At the r2SCAN+rVV10 level, AsB (space group P63/mmc, No. 194) shows a unit cell volume of 49.56 Å³ and a number of formula units Z of 2.

According to r2SCAN, Li2Ca6Sc4O11 (space group R-3m) has a unit-cell volume (hexagonal axes) of 903.9 Å³ and a number of formula units Z of 3.

At the PBE level, AcLa3 (space group Pm-3m, No. 221) shows a cell volume (Z = 1) of 155.5 Å³.

At the r2SCAN level, SbTi (space group Fm-3m, No. 225) shows a cell volume (8 atoms) of 176.6 Å³.